Simulation summary

Within r²SCAN, Mg2Ir5PtB2 (P4/mbm) is found to have a number of 5d electrons per iridium atom in filled states of 8.1, an occupied Ir 5d band centre relative to E_F of -3.35 eV, a number of 5d electrons per platinum atom in filled states of 8.8, an occupied Pt 5d band centre relative to E_F of -3.79 eV, a number of 2p electrons per boron atom in filled states of 2.6 and an occupied B 2p band centre relative to E_F of -5.47 eV.
La₄CoCl₅ (C2/m, No. 12) was studied in r2SCAN+rVV10, where its energy above hull (E_hull) equals 22 meV/atom, its cohesion energy equals 4.81 eV atom⁻¹ and its density ρ equals 5.11 g cm⁻³.
Within PBEsol, double perovskite NaLa₂TaO₆ is found to have a m_e* of 2.41 mₑ.
HfTiN₂S (I4mm, No. 107) was studied in PBEsol (remark: doubtful), where its m_e* equals 0.25 mₑ.
Pd(111) on V₃Sb(110), fit 2 was studied in r2SCAN+rVV10, where its ideal work of separation (W_sep) equals 5.46 J m⁻², its shortest interfacial contact distance equals 2.45 Å and its ΔΦ (Pd relative to V₃Sb) equals 1.43 eV.
ZrNiAl₄ (Cmcm, No. 63) was studied in r²SCAN, where its bare Drude plasma energy equals 3.25 eV, its lowest principal unscreened plasma frequency equals 3.01 eV, its first (lowest) plasmon energy equals 16.67 eV, its solar absorptance of an opaque sample equals 41 %, its visible light transmission (VLT) through a 10 nm film equals 15 % and its hyperbolic bandwidth equals 0.00 eV.
Within HSE06 + spin-orbit coupling, holes in MgBeTe2 (I-42d) is found to have a maximum S²σ/τ at 300 K of 6.6 ×10¹⁰ W/(m K² s), a maximum S²σ/τ at 600 K of 19 ×10¹⁰ W/(m K² s) and a maximum S²σ/τ at 900 K of 35 ×10¹⁰ W/(m K² s).
Rb2Tl3Br5 (C2/m) was studied in HSE06, where its theoretical min. direct gap equals 3.49 eV, its theoretical band gap with SOC equals 3.19 eV and its theoretical SOC-corrected minimum direct gap equals 3.31 eV.